Computed values

According to r²SCAN, monoclinic Cu(BF$_{4}$)F (space group C2/c) has a vibrational entropy (50 K) of 20.3 J/(mol K), a vibrational entropy (100 K) of 53.9 J/(mol K), a vibrational entropy (200 K) of 112.0 J/(mol K), a vibrational entropy (298 K) of 157.5 J/(mol K), a vibrational entropy (600 K) of 256.9 J/(mol K) and a vibrational entropy (1000 K) of 339.5 J/(mol K).

At the r²SCAN level, Nb9Ni4Ge (space group I4/mcm) shows an energy above hull of 20 meV/atom, a cohesive energy of 5.97 eV/atom, a states at Fermi level of 0.93 per eV per atom, an unenhanced Sommerfeld coefficient of 30.7 mJ/(mol K²) and a density of 8.73 g/cm³.

According to r²SCAN+U, trigonal BaCrAsO$_{6}$ (space group P312) has an isochoric heat capacity (50 K) of 30.6 J/(mol K), an isochoric heat capacity (100 K) of 66.6 J/(mol K), an isochoric heat capacity (200 K) of 126.0 J/(mol K), an isochoric heat capacity (298 K) of 162.9 J/(mol K), an isochoric heat capacity (600 K) of 205.2 J/(mol K) and an isochoric heat capacity (1000 K) of 216.9 J/(mol K).

According to r²SCAN, tetragonal Ti$_{2}$Bi (space group I4/mmm) has an isochoric heat capacity (50 K) of 24.6 J/(mol K), an isochoric heat capacity (100 K) of 50.1 J/(mol K), an isochoric heat capacity (200 K) of 66.9 J/(mol K), an isochoric heat capacity (298 K) of 71.1 J/(mol K), an isochoric heat capacity (600 K) of 73.8 J/(mol K) and an isochoric heat capacity (1000 K) of 74.4 J/(mol K).

According to r²SCAN, cubic ordered Zr$_{0.5}$Ti$_{0.5}$Fe (space group Fm$\bar{3}$m) has an energy above hull of 105 meV/atom, a cohesive energy of 5.01 eV/atom, a states at Fermi level of 0.73 per eV per atom, an unenhanced Sommerfeld coefficient of 3.46 mJ/(mol K²) and a density of 6.86 g/cm³.

At the r²SCAN level, Ba5Si4 (space group C2/m) shows an energy above hull of 32 meV/atom, a cohesive energy of 3.68 eV/atom, a states at Fermi level of 0.23 per eV per atom, an unenhanced Sommerfeld coefficient of 4.95 mJ/(mol K²) and a density of 4.39 g/cm³.

According to r²SCAN, monoclinic Mn$_{4}$Se$_{3}$S$_{2}$ (space group C2/m) has an energy above hull of 54 meV/atom, a cohesive energy of 3.81 eV/atom, a states at Fermi level of 0.32 per eV per atom, an unenhanced Sommerfeld coefficient of 6.75 mJ/(mol K²) and a density of 4.86 g/cm³.

According to r²SCAN, orthorhombic ScPd$_{4}$ (space group Imma) has an energy above hull of 66 meV/atom, a cohesive energy of 4.73 eV/atom, a states at Fermi level of 0.56 per eV per atom, an unenhanced Sommerfeld coefficient of 6.60 mJ/(mol K²) and a density of 9.89 g/cm³.

At the r²SCAN+U level, spiroffite (Mn$_{2}$Te$_{3}$O$_{8}$) shows a vibrational entropy (50 K) of 31 J/(mol K), a vibrational entropy (100 K) of 94 J/(mol K), a vibrational entropy (200 K) of 211 J/(mol K), a vibrational entropy (298 K) of 304 J/(mol K), a vibrational entropy (600 K) of 502 J/(mol K) and a vibrational entropy (1000 K) of 660 J/(mol K).

According to r²SCAN+U+rVV10, monoclinic W$_{2}$O$_{3}$I$_{4}$ (space group P2/m) has an energy above hull of 57 meV/atom, a states at Fermi level of 0.08 per eV per atom, an unenhanced Sommerfeld coefficient of 1.71 mJ/(mol K²), a density of 6.44 g/cm³ and a states at Fermi level with spin-orbit coupling of 0.10 per eV per atom.

At the r²SCAN, quasi-harmonic to first order, at constant pressure, with the electrons' part, if any level, trigonal Co$_{5}$Te$_{8}$ (space group P$\bar{3}$m1) shows a heat capacity at constant pressure at 300 K by r2SCAN of 316 J/(mol K).

At the r²SCAN with the coupling to phonons level, AlB2-type MgB$_{2}$ (space group P6/mmm) (spin-orbit: if heavy) shows a Sommerfeld coefficient γ in r2SCAN, with any correction for spin-orbit coupling of 2.56 mJ/(mol K²). Measurements on it find a Sommerfeld coefficient of 2.7 mJ/(mol K²) (normal state, from fields up to 16 T, specific heat).

According to r²SCAN, cubic Y$_{3}$ZrO (space group Pm$\bar{3}$m) has an energy above hull of 127 meV/atom, a cohesive energy of 5.34 eV/atom, a states at Fermi level of 0.73 per eV per atom, an unenhanced Sommerfeld coefficient of 8.55 mJ/(mol K²) and a density of 5.32 g/cm³.

At the a learned potential, harmonic, on a structure that the potential relaxed and DFT didn't level, trigonal TlHfSe$_{2}$ (space group P$\bar{3}$m1) shows a ratio of the lowest phonon gap's upper edge to its lower (1 if there is no gap) by a learned potential of 1.47, a zero-point energy by a learned potential of 21.3 meV per atom and a vibrational entropy at 298 K by a learned potential of 183.6 J/(mol K).

According to r²SCAN, harmonic, at constant volume, BaLa2SnTe2 (space group P-3m1) has a harmonic heat capacity at 298 K by r2SCAN of 147.0 J/(mol K).

According to r²SCAN, rhombohedral CaLa$_{2}$Cu$_{9}$ (space group R$\bar{3}$m) has an energy above hull of 53 meV/atom, a cohesive energy of 3.85 eV/atom, a states at Fermi level of 0.40 per eV per atom, an unenhanced Sommerfeld coefficient of 11.4 mJ/(mol K²) and a density of 7.49 g/cm³.